Calculated properties

When Sb(0001) on CaZrO3(001) (orthorhombic perovskite structure) is calculated with r2SCAN+rVV10 (remark: this method failed a lab check: a work of adhesion's change between two substrates), the interface separation energy is 0.34 J/m², the work of adhesion (limited to the metal's work of cohesion) is 0.34 J/m² and the Young contact angle θ_Y is 82 deg. We ran r2SCAN+rVV10 on tetragonal MgTa2O6(100)/tetragonal SnO2(100) and found that its work of separation per unit area is 3.12 J/m², its closest atomic contact across the interface is 1.99 Å and its interface dipole potential step ΔV is -0.536 eV. When tetragonal HfH2(101)/cubic Cu(100), coincidence cell 3 is calculated with r2SCAN+rVV10, the work of separation per unit area is 2.66 J/m², the closest atomic contact across the interface is 1.72 Å and the work function of the film minus that of the substrate is -0.889 eV. When Im-3m Ta(110) on Pm-3m YMg(110) is calculated with r2SCAN+rVV10, the work of separation per unit area is 3.01 J/m², the closest atomic contact across the interface is 3.01 Å and the work function of the film minus that of the substrate is 1.24 eV. When cubic MgSe(100)/cubic GaP(100) is calculated with r2SCAN+rVV10, the work of separation per unit area is 0.95 J/m², the closest atomic contact across the interface is 2.68 Å and the interface dipole potential step ΔV is -0.86 eV. We ran r2SCAN+rVV10 on cubic NdZn(100)/tetragonal ThCl4(001) (remark: this method failed a lab check: work of separation) and found that its work of separation per unit area is 0.82 J/m². We ran r2SCAN+rVV10 on cubic Li(100)/hexagonal Ti2AlN(0001) and found that its work of separation per unit area is 1.98 J/m², its closest atomic contact across the interface is 2.88 Å and its work function of the film minus that of the substrate is -1.93 eV. We ran r2SCAN+rVV10 on cubic TiN(100)/cubic Sc3InN(100) and found that its work of separation per unit area is 1.51 J/m², its closest atomic contact across the interface is 2.32 Å and its work function of the film minus that of the substrate is -0.58 eV. When monoclinic V2O5(001)/tetragonal HgCdTe2(100) [zincblende (110)] is calculated with r2SCAN+rVV10, the work of separation per unit area is 0.461 J/m², the closest atomic contact across the interface is 2.33 Å and the interface dipole potential step ΔV is 1.96 eV. We ran r2SCAN+rVV10 on F-43m HoNiSb(110) on F-43m TbNiSb(110) and found that its work of separation per unit area is 3.21 J/m², its closest atomic contact across the interface is 2.71 Å and its interface dipole potential step ΔV is 0.11 eV. When rhombohedral ZnPtF6(01-12)/rhombohedral RbLuSe2(10-14) is calculated with r2SCAN+rVV10, the work of separation per unit area is 0.55 J/m², the closest atomic contact across the interface is 2.13 Å and the interface dipole potential step ΔV is 2.10 eV. When TiAl(101) on Ti-ended Ti3AlC2(0001) (312 MAX structure) is calculated with r2SCAN+rVV10, the interface separation energy is 4.02 J/m², the work of adhesion (limited to the metal's work of cohesion) is 4.02 J/m², the Young contact angle θ_Y is 15 deg and the interface spacing is 2.48 Å. When tetragonal MgF2(101)/monoclinic CaAl4O7(100) is calculated with r2SCAN+rVV10, the work of separation per unit area is 0.940 J/m², the closest atomic contact across the interface is 1.85 Å and the interface dipole potential step ΔV is 1.44 eV. We ran r2SCAN+rVV10 on tetragonal YSi2(001)/trigonal Nd2O2Se(01-11) (remark: this method failed a lab check: work of separation) and found that its work of separation per unit area is 0.96 J/m². We ran r2SCAN+rVV10 on tetragonal In(001)/monoclinic Ag2SiS3(001) (remark: this method failed a lab check: work of separation) and found that its work of separation per unit area is 0.613 J/m². When tetragonal Ba4Sb2O(001)/rhombohedral Bi2Te3(0001) is calculated with r2SCAN+rVV10, the work of separation per unit area is 0.44 J/m² and the closest atomic contact across the interface is 3.50 Å. When trigonal Sb2Te(0001)/cubic ErSb(100) is calculated with r2SCAN+rVV10, the work of separation per unit area is 0.50 J/m², the closest atomic contact across the interface is 3.21 Å and the work function of the film minus that of the substrate is 0.06 eV. When hexagonal VP(10-10)/orthorhombic CoB(110) is calculated with r2SCAN+rVV10, the work of separation per unit area is 3.78 J/m², the closest atomic contact across the interface is 2.09 Å and the work function of the film minus that of the substrate is -0.354 eV. When cubic CsBr(110)/monoclinic BaBiO3(10-1) is calculated with r2SCAN+rVV10, the work of separation per unit area is 0.569 J/m², the closest atomic contact across the interface is 3.11 Å and the interface dipole potential step ΔV is -0.992 eV. We ran r2SCAN+rVV10 on trigonal MgBr2(0001)/cubic CeO2(111) and found that its work of separation per unit area is 0.339 J/m², its closest atomic contact across the interface is 3.48 Å and its interface dipole potential step ΔV is -0.469 eV. When tetragonal LaOF(100)/cubic SrTiO3(100), coincidence cell 2 is calculated with r2SCAN+rVV10, the work of separation per unit area is 2.04 J/m², the closest atomic contact across the interface is 1.85 Å and the interface dipole potential step ΔV is -1.41 eV. When rhombohedral AlF3(01-12)/tetragonal HfO2(100) is calculated with r2SCAN+rVV10, the work of separation per unit area is 0.59 J/m², the closest atomic contact across the interface is 2.18 Å and the interface dipole potential step ΔV is -0.64 eV. We ran r2SCAN+rVV10 on K(110) on ZrN(001) (rock salt structure) and found that its interface separation energy is 0.44 J/m², its work of adhesion (limited to the metal's work of cohesion) is 0.26 J/m², its Young contact angle θ_Y is 0 deg and its interface spacing is 3.25 Å. When orthorhombic CaSnO3(100)/cubic SiGe(110) is calculated with r2SCAN+rVV10, the work of separation per unit area is 2.51 J/m², the closest atomic contact across the interface is 1.64 Å and the interface dipole potential step ΔV is -0.356 eV.